Calculations on Mo2S3Se (space group P-3m1) with r2SCAN+D3(BJ) yield a cell volume of 221.8 Å³ and a number of formula units Z of 2. Calculations on Cd4SeS3 (space group No. 215) with PET-OMat-S (machine-learned potential) yield a cell volume of 216.4 Å³ and a number of atoms in the cell of 8. With PET-OMat-S (machine-learned potential), we obtain for AuPdSn2 intermetallic (space group No. 164) a cell volume (4 atoms) of 88.63 Å³. Calculations on 211 MAX phase AlTa2C with r2SCAN+SOC yield a cell volume (Z = 2) of 113.8 Å³. With r2SCAN, we obtain for TaNiGa intermetallic (space group No. 216) a cell volume of 185.1 Å³, a number of atoms in the cell of 12 and a volume per atom of 15.42 Å³. With r2SCAN, we obtain for RhCu4Zn (space group Cmmm) a cell volume (12 atoms) of 145.9 Å³. With PET-OMat-S (machine-learned potential), we obtain for HfIr5Al4 intermetallic (space group No. 123) a cell volume of 144.3 Å³ and a number of atoms in the cell of 10. Calculations on manganese iron nitride (MnFe3N4) (space group No. 7) with r2SCAN yield a cell volume of 149.7 Å³, a number of atoms in the cell of 16 and a volume per atom of 9.356 Å³. With r2SCAN, we obtain for ThPS (space group Imma) a cell volume (Z = 8) of 518.6 Å³. Calculations on Hf4Fe3Ir (space group P4/mmm) with r2SCAN yield a cell volume (Z = 1) of 127.9 Å³. With r2SCAN, we obtain for barium selenide (BaSe2) (space group No. 15) a cell volume of 405.0 Å³ and a number of formula units Z of 4. Calculations on nickel germanide (NiGe2) (space group No. 64) with r2SCAN yield a cell volume (24 atoms) of 355.0 Å³ and a volume per atom of 14.79 Å³. Calculations on BaPd2Zn (space group R-3m) with r2SCAN yield a cell volume (hexagonal axes, 12 atoms) of 280.7 Å³. Calculations on TlIn intermetallic (space group No. 227) with PET-MAD-S 1.6 (machine-learned potential) yield a cell volume (Z = 16) of 904.1 Å³ and a volume per atom of 28.25 Å³. Calculations on MnFe3B8 (space group Pm) with r2SCAN yield a cell volume (12 atoms) of 85.80 Å³ and a volume per atom of 7.150 Å³. With r2SCAN+rVV10, we obtain for hafnium tantalum carbide (HfTa2C) (space group No. 65) a cell volume (Z = 2) of 127.1 Å³ and a volume per atom of 15.89 Å³. Calculations on KAgSe (space group P4/nmm) with r2SCAN+rVV10 yield a cell volume (Z = 2) of 152.3 Å³. Calculations on MnBiO3 (space group Pm-3m) with AM05 yield a cell volume of 57.04 Å³ and a number of formula units Z of 1. With SevenNet-l3i5 (machine-learned potential), we obtain for Ca3AsN (space group Pm-3m) a cell volume of 108.4 Å³, a number of formula units Z of 1 and a volume per atom of 21.68 Å³. Calculations on NiAgCu2 intermetallic (space group No. 99) with SevenNet-0 (machine-learned potential) yield a cell volume of 52.46 Å³ and a number of formula units Z of 1. Calculations on MgIBr (space group No. 156) with rev-vdW-DF2 yield a cell volume (3 atoms) of 91.62 Å³ and a volume per atom of 30.54 Å³. Calculations on ScGe2SbTe5 (space group No. 156) with r2SCAN+rVV10 yield a cell volume (Z = 1) of 261.4 Å³. With r2SCAN+U, we obtain for barium iron niobium oxide (Ba2FeNbO6) (space group No. 164) a cell volume (30 atoms) of 415.2 Å³. With r2SCAN, we obtain for scandium iron carbide (ScFeC) (space group No. 131) a cell volume of 81.12 Å³ and a number of formula units Z of 2. Calculations on Nb2V3Ga intermetallic (space group No. 38) with r2SCAN yield a cell volume (24 atoms) of 365.3 Å³ and a volume per atom of 15.22 Å³. With LDA, we obtain for SeOF2 (space group No. 11) a cell volume (Z = 2) of 113.6 Å³ and a volume per atom of 14.20 Å³. With r2SCAN+rVV10, we obtain for Sc4Te5Se (space group No. 12) a cell volume of 569.2 Å³ and a number of formula units Z of 2. With PET-OMAD-S (machine-learned potential), we obtain for aluminum arsenide (AlAs) (space group No. 12) a cell volume (Z = 4) of 190.4 Å³ and a volume per atom of 23.80 Å³. With r2SCAN, we obtain for Sr3Ni2Ga3 intermetallic (space group No. 63) a cell volume of 755.5 Å³, a number of formula units Z of 4 and a volume per atom of 23.61 Å³. With PET-MAD-S 1.6 (machine-learned potential), we obtain for MgSiAs2 (space group No. 166) a cell volume (hexagonal axes, 12 atoms) of 225.9 Å³. With GAM, we obtain for AgAuAl intermetallic (space group No. 42) (remark: doubtful: it relaxed to a cell whose proportions differ from the given one's by over 8%) a cell volume (Z = 4) of 205.9 Å³. Calculations on HfTa5Sn2 (space group P-4m2) with PBEsol yield a cell volume (Z = 1) of 148.9 Å³.